First-principles data

| crystal | space group | functional | remark | result |
|---|---|---|---|---|
| Ba2TiPbO6 | Fm-3m | revPBE | - | cell volume V 603.4 Å³; number of atoms in the cell 40 |
| ScSbS3 | R-3m | r²SCAN+D4 | - | conventional cell volume (hexagonal axes) 692.7 Å³; number of atoms in the cell 30 |
| AcCuTeO6 | P312 | HSE06 | - | unit cell volume 124.2 Å³; number of atoms in the cell 9; volume per atom 13.80 Å³ |
| Sc3RuC4 | C2/m | PBE | - | unit-cell volume 371.8 Å³; number of atoms in the cell 32 |
| BaGdTh2As4 | R-3m | r²SCAN+rVV10 | - | unit cell volume (hexagonal axes) 687.4 Å³; number of formula units Z 3; volume per atom 28.64 Å³ |
| Sb2Se3S | Cm | HSE06+D3 | - | conventional cell volume 644.3 Å³; number of formula units Z 4 |
| CsInCl3 | Fm-3m | rev-vdW-DF2 | - | cell volume V (Z = 8) 1317 Å³; volume per atom 32.92 Å³ |
| Cs2HfMo3O12 | R32 | r²SCAN+U | - | volume of the unit cell (hexagonal axes, Z = 3) 866.2 Å³ |
| LuIn3 | Pm-3m | PBE | - | cell volume 98.32 Å³; number of formula units Z 1; volume per atom 24.58 Å³ |
| LiMo3Re3Te8 | P1 | r²SCAN+rVV10 | - | volume of the unit cell 364.8 Å³; number of formula units Z 1 |
| LaPd2Ge2 | I4/mmm | PET-OMat-S (machine-learned potential) | - | volume of the unit cell (10 atoms) 198.6 Å³ |
| WMoCrC3 | Amm2 | PBEsol | doubtful: it relaxed to a cell whose proportions differ from the given one's by over 8% | unit-cell volume 114.7 Å³; number of formula units Z 2 |
| Ag2HfS2Se | C2/m | r2SCAN | - | unit cell volume (Z = 4) 545.2 Å³ |
| SrCaPb2Te4 | Imma | MACE-MPA-0 (machine-learned potential) | - | unit cell volume (32 atoms) 1142 Å³ |
| BaVMnP2 | C2 | PBEsol | - | cell volume (30 atoms) 555.1 Å³ |
| Cu4ZrSnO6 | Cm | r2SCAN | - | volume of the unit cell (24 atoms) 304.1 Å³ |